Calculated properties

* P42/mnm GeO2(110) on P63/mmc GaSe(0001): r2SCAN+rVV10 work of separation 0.30 J/m², shortest distance across 3.11 Å, interface dipole 0.34 eV
* Hf₅Si₃N [P6₃/mcm]: r2SCAN meta-GGA states at the Fermi level per eV per atom of its element (Hf 5d) 0.45, states at the Fermi level per eV per atom of its element (Si 3p) 0.080, states at the Fermi level per eV per atom of its element (N 2p) 0.062
* Sn₂Pd₉Te [P4/mmm]: r2SCAN meta-GGA permittivity at 633 nm (ε1) -6.4, permittivity at 633 nm (ε2) 31
* AgCrF4 [P21/c]: HSE06 hybrid DFT electronic permittivity 2.70, refractive index 1.64, birefringence 0.059, reflectance below the gap 0.059, electronic polarisability 6.66 Å³ per formula unit
* Y3TeI7 [P3m1]: r2SCAN+rVV10 hole mass (in the ab plane) 3.2 m_e, hole mass (along c) 0.55 m_e
* Pt₅Pd₂Rh₅ [C2/m]: r2SCAN meta-GGA magnetisation 0.45 T, spin polarisation at Fermi level 17 %
* GaCa₂Sr [Cmcm]: r2SCAN meta-GGA (remark: metallic, and in good metals electrons carry most of the heat) bulk over shear modulus 1.82, longitudinal sound speed 3.75 km/s, transverse sound speed 2.11 km/s, mean sound speed 2.35 km/s, Debye temperature 213 K, minimum lattice thermal conductivity 0.41 W/(m K)
* PbCs₂F₆ [P-3m1]: HSE06 hybrid DFT lattice constant a 6.501 Å, lattice constant c 5.125 Å, density 5.196 g/cm³, mean distance to the nearest neighbour 2.315 Å, mean distance from Cs to its 12 nearest neighbours 3.272 Å
* TlTaS3 [Pnma]: HSE06+D3 magnetic moment 0.00 μB per atom
* NiBa₂SbN [P4/mmm]: r2SCAN+rVV10 permittivity at 633 nm (ε1) 5.4, permittivity at 633 nm (ε2) 4.7
* Zn₂Au₂AgY [P-3m1]: r2SCAN meta-GGA wavelength (dip in reflectance) 410 nm, reflectance (dip in reflectance) 43 %
* Sr3LaNb3O12 [R3], at 300 K: r2SCAN meta-GGA frequency below which heat is carried (50%) 61 cm-1, frequency below which heat is carried (90%) 166 cm-1
* WCsOBr₄ [C2]: r2SCAN+U+rVV10 energy above hull 34 meV/atom, density 5.31 g/cm³
* PdPtSn2 [P21/m]: r2SCAN meta-GGA colour CIELAB (L*) 83, colour CIELAB (a*) 3, colour CIELAB (b*) 4, colour CIELAB (C*) 5
* Au₃Sb [Pmmn]: r2SCAN meta-GGA electrons per atom (filled shells, Au 5d) 9.7, band centre from the Fermi level (filled shells, Au 5d) -4.39 eV, electrons per atom (filled shells, Sb 5s) 1.9, band centre from the Fermi level (filled shells, Sb 5s) -9.30 eV, electrons per atom (filled shells, Sb 5p) 3.3, band centre from the Fermi level (filled shells, Sb 5p) -3.89 eV
* LaY [R-3m]: r2SCAN meta-GGA shear modulus 20.9 GPa, Young's modulus 51.3 GPa, Poisson ratio 0.23, density 5.43 g/cm³, hydrostatic bulk modulus 31.4 GPa, universal anisotropy index 1.5
* Mg2Sn3O8 [C2/m]: HSE06 hybrid DFT calculated band gap 4.17 eV
* ZrSe3 [Cmcm], -3% biaxial strain in the (010) plane: rev-vdW-DF2 density of states within about 0.2 eV of the Fermi level 0.258 states/eV per atom, energy relative to the unstrained cell 13.22 meV/atom, mean in-plane stress, positive in tension -2.940 GPa
* Bi₂La₇Br₆ [Fm-3m], (311) slab: r2SCAN meta-GGA surface energy 0.49 J/m²
* Cu₇La₈O₁₉ [C2/c]: r2SCAN meta-GGA shear modulus 62.9 GPa, Young's modulus 165 GPa, Poisson ratio 0.31, density 6.97 g/cm³, hydrostatic bulk modulus 146 GPa, universal anisotropy index 0.14
* CsAs₂Se₃ [Pnma], missing As atom, 4c lattice site at (0.49, 0.25, 0.78) in reduced coordinates: HSE06 hybrid DFT transition level above valence band (+2/+1) 0.04 eV, transition level below conduction band (+2/+1) 2.03 eV
* Al₉Sr₂Ba [R-3m]: r2SCAN meta-GGA plasma frequency 3.83 eV, rms Fermi velocity 5.21 ×10⁵ m/s, resistivity times mean free path 19.4 ×10⁻¹⁶ Ω m², lowest plasma frequency 3.82 eV, highest plasma frequency 3.85 eV, resistivity times mean free path along best axis 18.8 ×10⁻¹⁶ Ω m²
* La2ZnPdO6 [R-3]: optB86b-vdW hole mass (harmonic mean over directions) 2.293 m_e
* ZrSc₂P₃ [Pnma]: r2SCAN meta-GGA states at the Fermi level 0.23 per eV per atom
* Ni₂PtCo [I-4m2]: PBEsol+DMFT largest lasting moment of a d shell in the paramagnet 1.432 μB, largest instantaneous moment of a d shell 1.837 μB, mass enhancement of the quasiparticles 2.801
* Ni₇Sc [Fm-3m]: r2SCAN with spin–orbit coupling orbital moments (spins along a, Sc) -0.003 μB
* IrZnBaO₅ [C2/c]: r2SCAN shifted to the HSE06 gap calculated onset above band gap 0.15 eV, onset of direct absorption at 10 per μm 1.95 eV, direct absorption at 589 nm 17 per μm, efficiency of an ideal solar cell 0.5 μm thick by direct absorption 25.9 %
* Pt₂Ni₃Ru [P3m1], lattice parameters set to RuNi₃Cu₂ values: BLYP density of states within about 0.2 eV of the Fermi level 1.349 states/eV per atom, spin polarisation near the Fermi level -38.91 %, largest spin moment on one atom 0.613 μB
* zinc-blende AlN, shear strain of +3.38% between the [110] and [001] directions: DFT (PBEsol) energy relative to the unstrained cell 6.711 meV/atom, shear stress 6.056 GPa
* BiBa₂GeS₅ [Cmc2₁]: r2SCAN+rVV10 quadrupole coupling size (Ge) 36.6 MHz, highest NQR line (Ge) 6.02 MHz
* cubic AlF₃: r2SCAN meta-GGA lattice constant a 3.596 Å, density 3.000 g/cm³, mean distance to the nearest neighbour 1.798 Å, mean distance from Al to its 6 nearest neighbours 1.798 Å; vs measured: AlF3 (trigonal, R-3c): density = 3.1 g/cm³
* IrRu₂Cr [P4/mmm]: r2SCAN meta-GGA sizes of spin moments (with spin-orbit coupling, Cr) 2.55 μB, sizes of spin moments (with spin-orbit coupling, Ru) 0.77 μB, sizes of spin moments (with spin-orbit coupling, Ir) 0.30 μB, net spin moment (with spin-orbit coupling) 0.81 μB per formula unit